crystal, space group, functional, remark, result
AlSBr, P21/m, rev-vdW-DF2, -, unit cell volume 158.1 Å³; number of formula units Z 2; volume per atom 26.34 Å³
V₂Tl₄O₇, P-3m1, SevenNet-0 (machine-learned potential), -, unit cell volume 258.2 Å³; number of atoms in the cell 13
Sn₂Ge₄Se₂TeS₃, Cm, DFT-HSE06, doubtful: it relaxed to a cell whose proportions differ from the given one's by over 8%, volume of the unit cell (24 atoms) 588.1 Å³
LiNa₂P, P6₃/mmc, LAK, -, unit cell volume 156.3 Å³; number of atoms in the cell 8
Ti3W3Al2, R32, DFT-PBE, -, "unit-cell volume (hexagonal axes, 24 atoms) 381.1 Å³"
Ta3In, P4/mmm, rev-vdW-DF2, -, cell volume V 75.26 Å³; number of atoms in the cell 4; volume per atom 18.81 Å³
Sc2N, R-3m, DFT-PBEsol, -, "unit cell volume (hexagonal axes, 9 atoms) 140.1 Å³"
Ba2SrCa15, C2/m, DFT-PBE, -, conventional cell volume (36 atoms) 1616 Å³
Ce2RuRh3P4, P-4m2, DFT-r2SCAN, -, unit cell volume (Z = 1) 163.8 Å³
PdSO₄, C2/c, DFT-PBEsol, -, unit cell volume 347.4 Å³; number of formula units Z 4
Y₂LaO₄, R-3m, DFT-r2SCAN, -, unit cell volume (hexagonal axes) 308.1 Å³; number of atoms in the cell 21
Mg₂SrAs₂, P-3m1, DFT-PBEsol, -, cell volume 123.1 Å³; number of formula units Z 1
InGaNAs, P3m1, PBE+D3, -, unit cell volume (Z = 1) 77.92 Å³
In₄N₂PSb, Amm2, DFT-PBEsol, -, cell volume V 349.0 Å³; number of formula units Z 2
PdLaMgSi₂, I-4m2, DFT-HSE06, -, unit cell volume 192.1 Å³; number of formula units Z 2
TiGe, P6₃/mmc, PET-MAD-S 1.6 (machine-learned potential), -, volume of the conventional unit cell (Z = 2) 87.03 Å³